First-principles data

r2SCAN gives amorphous MoNiP (atomic ratio Mo:Ni:P = 68:18:14) (remark: a learned potential made the glass; not converged) a thermopower at 300 K of 1.1 μV/K. r2SCAN gives amorphous MoAl (atomic ratio Mo:Al = 72:28) (remark: a learned potential made the glass; some cells are partly ordered; not converged) a thermopower at 300 K of 0.2 μV/K.